DFT results

Task: estimate the DFT (r2SCAN) result for orthorhombic Y2FeRhAl4 (Amm2).
Answer: highest spin moment in any atom-centred sphere 2.28 μ_B

Q: What does r2SCAN+rVV10 give for amorphous SiKCaOx (Si:K:Ca = 60:21:19) (remark: a learned potential made the glass; the cells have voids)?
A: The density is 2.44 g/cm3.

Task: estimate the r2SCAN+rVV10 result for AlCrS3 (Cmc21).
Answer: in-plane hole mass 3.5 m_0, valence-band density-of-states effective mass 4.7 m_0, 300 K effective density of valence-band states N_V 2.6e+20 per cm³, valence-band separation E_v1 − E_v2 within the VBM spin channel 0.00 eV and ΔE to VB top of opposite spin 0.09 eV

Task: estimate the DFT (r2SCAN) result for a (10-12)-oriented trigonal MnCo3Ge2 surface (P-3m1).
Answer: work function φ 4.46 eV

Task: estimate the hybrid DFT (HSE06) result for cubic ZnPd2Cu (Fm-3m) (+1.6% biaxial strain in the (110) plane).
Answer: lowest zone-center optical phonon frequency (negative if imaginary) 143.0 cm⁻¹

Q: What does r2SCAN+U give for tetragonal iron vanadate (FeVO4) (I-4)?
A: The mean atoms-in-molecules (AIM) charge on Fe is 1.94 e, the mean atoms-in-molecules (AIM) charge on V is 2.34 e and the mean atoms-in-molecules (AIM) charge on O is -1.07 e.

Task: estimate the HSE06+SOC result for mobile holes (h⁺) in antiperovskite lithium oxybromide.
Answer: highest power factor normalised by the relaxation time at 300 K 30 ×10¹⁰ W/(m K² s), highest power factor normalised by the relaxation time at 600 K 77 ×10¹⁰ W/(m K² s) and highest power factor normalised by the relaxation time at 900 K 110 ×10¹⁰ W/(m K² s)

Q: What does DFT (r2SCAN) give for tetragonal La2CoIr3Ge4 (P-4m2)?
A: The calculated band gap with SOC is 0.00 eV.

Task: estimate the DFT (r2SCAN) result for the (110) surface of CeRu4Sb12 (Im-3).
Answer: surface formation energy 1.05 J/m²

Q: What does DFT (r2SCAN) give for orthorhombic TaCr2Si6 (C222)?
A: The density of electronic states at ε_F is 0.14 per eV per atom.

Q: What does r2SCAN+U give for Y2FePuO8 (Cmmm)?
A: The valence-band separation E_v1 − E_v2 within the VBM spin channel is 0.01 eV.

Task: estimate the hybrid DFT (HSE06) result for orthorhombic WO(P2O7) (Pnma).
Answer: calculated band gap of the monolayer 3.62 eV